Within PBE+U, CsV2F7 (space group C2/c, monoclinic) (remark: another spin order may be lower) is found to have a magnetic moment per formula unit of 4.0 μB.
Within PBEsol, Sc3CoIn2 (space group P4/mmm, tetragonal) is found to have a total spin moment of 0.34 μB/formula unit.
Within r2SCAN, VMo2Cr (space group P4/nmm, tetragonal) is found to have a total spin moment per formula unit of 0.00 μB.
Within r2SCAN, MoIrPd (space group P2/m, monoclinic) is found to have a total magnetic moment of 0.00 μB per formula unit.
IrTeCl (space group P6_3/mmc, hexagonal) was studied in r2SCAN+rVV10, where its magnetic moment per formula unit equals 0.00 μB.
Within r2SCAN, Ti2VPt5 (space group Ibam, orthorhombic) is found to have a net magnetic moment of 0.00 μB per formula unit.
Within r2SCAN, Y2Mn3Al (space group R-3m) is found to have a magnetic moment per formula unit of 0.00 μB.
CsFeMo2O8 (space group C2/m) was studied in r2SCAN+U, where its magnetic moment equals 0.00 μB/formula unit.
Within LDA, BaLuCuCoO5 (space group P4mm) is found to have a magnetic moment of 0.00 μB/formula unit.
Within BLYP, EuZn2P2 (space group P-3m1, trigonal) is found to have a total spin moment per formula unit of 6.99 μB.
Within PBEsol, LiHfRhPt (space group F-43m, cubic) is found to have a magnetic moment of 0.00 μB/formula unit.
delafossite CuAlO2 (space group R-3m, rhombohedral) was studied in r2SCAN+rVV10, where its magnetic moment per formula unit equals 0.00 μB.
LiCoCrF6 (space group P-31c, trigonal) was studied in PBE+U (remark: another spin order may be lower), where its net moment equals 3.00 μB/formula unit.
ZnMn2FeO4 (space group Cmmm, orthorhombic) was studied in r2SCAN+U, where its magnetic moment equals 0.00 μB per formula unit.
Fe3Ir3Si2 (space group R3m, rhombohedral) was studied in r2SCAN, where its magnetic moment equals 10.57 μB per formula unit.
Within PBEsol, MnCoCuPb (space group F-43m) (remark: another spin order may be lower) is found to have a magnetic moment of 3.98 μB per formula unit.
Within r2SCAN, UWCN (space group Pnma) (remark: the magnetic order is undecided) is found to have a total spin moment of 0.00 μB/formula unit.
Within r2SCAN+rVV10, SrPb3OSe3 (space group P4/mmm, tetragonal) is found to have a net moment per formula unit of 0.00 μB.
Na2PdSe2 (space group Cmc2_1, orthorhombic) was studied in optB86b-vdW, where its net moment equals 0.00 μB/formula unit.
RbCuAsCl6 (space group C2, monoclinic) was studied in r2SCAN+rVV10, where its net magnetic moment equals 1.00 μB per formula unit.
VPt2Ga (space group P6_3/mmc, hexagonal) was studied in LDA, where its magnetic moment equals 0.06 μB per formula unit.
Within r2SCAN+U, Fe5(PO4)2(P2O7)2 (space group P2_1, monoclinic) is found to have a magnetic moment of 4.00 μB/formula unit.
Rb3UO4 (space group Cmmm, orthorhombic) was studied in r2SCAN+U, where its magnetic moment equals 0.00 μB per formula unit.
Within r2SCAN+rVV10, Ta3WBC3 (space group Cmcm, orthorhombic) is found to have a magnetic moment of 0.00 μB/formula unit.
Within PBE0, orthorhombic GdMnO3 is found to have a total magnetic moment per formula unit of 3.0 μB.
KNa3Ga4Te8 (space group P2_1, monoclinic) was studied in r2SCAN+rVV10, where its magnetic moment equals 0.00 μB per formula unit.
Within PBEsol, Os2Be3Si (space group C2, monoclinic) is found to have a total magnetic moment per formula unit of 0.00 μB.
YNi4B4 (space group P4_2/nmc, tetragonal) was studied in r2SCAN, where its total spin moment per formula unit equals 0.00 μB.
Ru2Co3Ni9Zn2 (space group Fmm2, orthorhombic) was studied in r2SCAN (remark: another spin order may be lower), where its net moment equals 12.39 μB/formula unit.
Within r2SCAN+rVV10, PdC (space group P3, trigonal) (remark: the magnetic order is undecided) is found to have a net magnetic moment of 0.43 μB/formula unit.
CuAuTe2Se2 (space group P2_1/m, monoclinic) was studied in r2SCAN+rVV10, where its total spin moment equals 0.00 μB/formula unit.
Y3CoGa3 (space group C2/m, monoclinic) was studied in r2SCAN, where its total spin moment equals 0.00 μB/formula unit.